Calculations on Co2Al2Cu in R3m with DFT-r2SCAN (remark: doubtful) yield a unit cell volume (hexagonal axes, Z = 3) of 185.1 Å³ and a volume per atom of 12.34 Å³. With DFT-PBEsol, we obtain for Zr2VAl3 in R-3m a unit cell volume (hexagonal axes) of 312.1 Å³ and a number of atoms in the cell of 18. Calculations on TiNb4 in C2/m with DFT-r2SCAN yield a unit cell volume of 178.1 Å³ and a number of atoms in the cell of 10. Calculations on TbCoGa4Ge in P4/mmm with DFT-r2SCAN yield a unit cell volume of 119.8 Å³ and a number of atoms in the cell of 7. With r2SCAN+rVV10, we obtain for Li4TiS4 in Cmcm a unit cell volume (36 atoms) of 682.9 Å³. With r2SCAN+rVV10, we obtain for Cs2InAsTe in Ima2 a unit cell volume of 851.0 Å³ and a number of atoms in the cell of 20. With SevenNet-0 (machine-learned potential), we obtain for Hf2Zr3N4 in P-3m1 a unit cell volume (9 atoms) of 121.6 Å³. With DFT-r2SCAN, we obtain for LiAg3Si2P4 in C2 a unit cell volume (Z = 2) of 364.0 Å³.